DFT results

Formula & Symmetry & Theory & Result \\
\hline
Zr$_2$MoN$_3$ & P$\bar{6}$2m, No. 189 & r2SCAN & cell volume (Z = 1) 73.92 Å³ \\
MgPtIn & F$\bar{4}$3m, No. 216 & r2SCAN+D3(BJ)-ATM & conventional cell volume (12 atoms) 249.7 Å³ \\